2H-tantalum(IV) selenide [P6_3/mmc] / r²SCAN+rVV10 shifted to the HSE06 gap / refractive index at 589 nm (across c) 2.94 / refractive index at 589 nm (along c) 2.57
tetragonal intermetallic Co3Bi [I4/mmm] / PET-OMat-S (machine-learned potential) / lowest optical phonon at the zone centre (negative if imaginary) 124.0 cm⁻¹
monoclinic Re3CsSe4Br2 [P2_1/c] / r²SCAN+rVV10 / hole mass (at 7° from the normal to the bc plane) 1.4 m_e / hole mass (at 7° from c) 5.2 m_e
rhombohedral NaCmSe2 [R-3m] / r²SCAN+rVV10 / largest spin moment within a sphere 6.75 μB
orthorhombic La3N2Br3 [Cmcm] / r²SCAN+rVV10 / nearest neighbours (La–N) 2.34 Å / nearest neighbours (La–Br) 2.99 Å
rhombohedral Ti2MgSc2Li2B12 [R3m] / r²SCAN / density 3.13 g/cm³ / energy above competing phases 20 meV/atom / cohesive energy 5.78 eV/atom / states at Fermi level 0.22 per eV per atom
monoclinic silicon diphosphate / r²SCAN / isochoric specific heat at 298 K 0.707 J/(g K)
tetragonal zinc hafnium nitride (ZnHfN2) [I-42d] / PBEsol (remark: doubtful) / hole mass (harmonic mean over directions) 1.358 m_e
cubic ordered In0.75Al0.25As [P-43m] / r²SCAN+rVV10 / mean linear thermal expansion at 300 K 5.0 ppm/K / mean linear thermal expansion from 300 to 1000 K 5.5 ppm/K / fully quasi harmonic thermal expansion at 300 K 5.1 ppm/K / mean Gruneisen parameter at 300 K 0.65 / thermal pressure at 300 K 0.95 MPa/K / zero point swelling 0.33 % of volume
orthorhombic intermetallic Y3Rh3Ga [Cmcm] / r²SCAN / field gradient Vzz (Ga) 12.4 ×10²¹ V/m² / field gradient's asymmetry (Ga) 0.40 / quadrupole coupling size (Ga) 51.4 MHz / highest NQR line (Ga) 26.4 MHz
PtTeS on WSTe / r²SCAN+rVV10 (remark: unreliable, as it has next to no gap) / binding energy 19.4 meV/Å² / spacing 3.49 Å
orthorhombic ordered In0.2Ga0.2Al0.6P [Imm2], (100) facet, 3.9 Å thick / HSE06 / mean distance to the nearest neighbour 2.307 Å / distance between the film's outermost nuclei 2.613 Å / shortest distance between two atoms 2.278 Å
Ta6O [C2/m] / r²SCAN / interband ε2 (3 eV) 17 / interband ε2 (5 eV) 13
cubic lithium technetium fluoride (LiTcF6) [Fm-3m], neutral point defect H_i, 32-atom supercell, elemental reference states / r²SCAN-L (remark: doubtful: a missing or small moment may come from starting with too little spin, or none) / defect formation energy 3.0 eV
orthorhombic intermetallic LaPtCu2Ga2 [Cmmm] / r²SCAN / absorption of a small sphere in water (400 to 700 nm) 22 μm²/μm³ / absorption of a small sphere in water (700 to 1350 nm) 6.2 μm²/μm³
rhombohedral intermetallic La2Mn2Cu15 [R-3m] / r²SCAN / plasma frequency 2.70 eV / rms Fermi velocity 2.68 ×10⁵ m/s / resistivity times mean free path 20.0 ×10⁻¹⁶ Ω m² / lowest plasma frequency 2.60 eV / highest plasma frequency 2.75 eV / resistivity times mean free path along best axis 19.2 ×10⁻¹⁶ Ω m²
KNbCl6 [C2/c] / r²SCAN+rVV10 / calculated band gap 2.4 eV
monoclinic hafnium vanadium tin sulfide (HfVSnS6) [Cm], 2D form, 2 monolayers / HSE06+D3(BJ) (remark: doubtful) / surface electron affinity 5.9 eV
rhombohedral potassium scandium telluride (KSc2Te4) [R-3m], (0001) facet / r²SCAN / surface energy 0.2 J/m2
monoclinic RbICl [Cm] / PBEsol / volume 43 Å³/atom
tetragonal intermetallic HfZnAl2 [P4/mmm] / r²SCAN (remark: metallic, and in good metals electrons carry most of the heat) / electronic thermal conductivity by Wiedemann Franz at 300 K 120 W/(m K) / bulk over shear modulus 1.34 / longitudinal sound speed 5.54 km/s / transverse sound speed 3.39 km/s / mean sound speed 3.74 km/s / Debye temperature 439 K / minimum lattice thermal conductivity 1.1 W/(m K)
orthorhombic zinc molybdenum oxide (Zn2MoO5) [Pna2_1] / r²SCAN / calculated band gap 2.8 eV
SrCa2PdN [P4/mmm] / r²SCAN / interband ε2 (0.5 eV) 4.7 / interband ε2 (0.75 eV) 3.1 / interband ε2 (1 eV) 1.9 / interband ε2 (1.25 eV) 1.6 / interband ε2 (1.5 eV) 2.5 / interband ε2 (2 eV) 10
monoclinic intermetallic Co3Ag4Cu [P2/m], biaxial ε_∥ = +1.5%, (001) plane / PBEsol / volume 14 Å³/atom
In6P4SbAs [Cm] / PBEsol / bulk modulus 59 GPa
tetragonal gallium orthovanadate (GaVO4) [I-4] / SCAN / mean electron mass 3.33 m_e
Cu4Te2SeS [I-42m] / r²SCAN / elastic constant (C11) 82.4 GPa / elastic constant (C12) 68.3 GPa / elastic constant (C13) 66.4 GPa / elastic constant (C33) 91.4 GPa / elastic constant (C44) 22.2 GPa / elastic constant (C66) 23.1 GPa
triclinic barium zirconium nitride (Ba5Zr2N6) [P-1] / r²SCAN / electron mass (at 21° from [1−10]) 0.52 m_e / electron mass (at 17° from the normal to the bc plane) 0.66 m_e / electron mass (at 13° from c) 0.70 m_e
tetragonal silver palladium fluoride (Ag4PdF5) [I4/m] / r²SCAN / net moment 0.0 μB/atom
orthorhombic AgHFNO3 [P2_12_12_1] / r²SCAN / net moment 0.0 μB/atom
ordered inverse spinel magnesium gallium oxide [P4_122], point defect Zn_Ga, 4c site (0.25, 0.25, 0.38) / r²SCAN with HSE06 band edges (remark: further charges may be stable) / zero phonon line (electron capture at charge 0) 3.29 eV / relaxation energy (electron capture at charge 0) 1.09 eV / mean phonon energy (electron capture at charge 0) 62 meV / lower bound on the Huang Rhys factor (electron capture at charge 0) 17.6 / classical barrier to nonradiative capture (electron capture at charge 0) 1.11 eV / emission peak if radiative (electron capture at charge 0) 2.20 eV
B2 CoGa [Pm-3m], Co and Ga on each other's sites, charge: 0 / r²SCAN / energy to exchange two nearby atoms 2.24 eV